First-principles data

r2SCAN predicts that ScHfZn4 (F-43m) has a plasma energy of 4.16 eV, an RMS Fermi velocity of 4.60 ×10⁵ m/s, an electrical resistivity times electron MFP of 14.2 ×10⁻¹⁶ Ω m² and a current spin polarisation P of -1 %. r²SCAN+rVV10 predicts that PtBrCl (R-3m) has a volume per atom of 25 Å^3/atom. r2SCAN gives Nb2Fe (I4/mmm) a bulk modulus K of 171 GPa. r2SCAN predicts that Tm2H4Se (#166) has an effective mass of electrons in the (001) plane of 0.65 m_e and a c-axis electron effective mass of 0.43 m_e. r2SCAN gives In3GaO6 (#206) a principal EFG component Vzz at the In site of 9.51 ×10²¹ V/m², a η of the EFG at In of 0.48, a size of the In NMR quadrupolar coupling CQ of 178 MHz, a max. NQR freq. (In) of 29.0 MHz, a principal EFG component Vzz at the Ga site of 3.30 ×10²¹ V/m² and a η of the EFG at Ga of 0.00. r²SCAN+U+rVV10 and HSE06 predicts that Cs3Mo2Br9 (P63/mmc) has a position of the strongest infrared absorption band of 243 cm^-1, an intensity of the strongest IR band of 348 km/mol, a total IR intensity of 798 km/mol and a highest LO frequency of the IR-active modes of 255 cm^-1. r²SCAN+rVV10 gives CsYCdTe3 (#63) (at 300 K) a median mean free path of heat-carrying phonons of 13 nm, a median group velocity of heat-carrying phonons of 1.3 km s⁻¹ and a median relaxation time of heat-carrying phonons of 11 ps. r2SCAN predicts that Sr6In2N (#225) has an interband imaginary permittivity ε″ at 3 eV of 8.0 and an interband imaginary permittivity ε″ at 5 eV of 4.0. PBEsol gives ZrN (P-62m) (-1.2% biaxial strain in the (0001) plane) (remark: without LO-TO splitting) a highest-frequency Γ mode without LO–TO splitting of 702 cm^-1. r2SCAN predicts that La2Mg15In2 (R-3m) has a reflectance at 450 nm of 71 %, a reflectance at 550 nm of 72 %, a reflectance at 633 nm of 75 % and a reflectance at 650 nm of 75 %. GFN1-xTB (tight binding) predicts that Ga3BP4 (#121) (Fmm2 order) has a volume per atom of 20 Å^3/atom. PBE0 predicts that a Zr_{Hf}-Sr_{Hf} pair in HfO2 (hafnium oxide) (#29) has a transition level ε(0/2-) measured from the VBM of 1.58 eV.